Computed values

Task: estimate the rev-vdW-DF2 result for Mo2VReS8 (space group Imm2).
Answer: heat of formation -1.0 eV per atom

Q: What does r²SCAN+rVV10 give for Tl2H2Te (space group R-3m)?
A: The heat of formation is -0.2 eV per atom.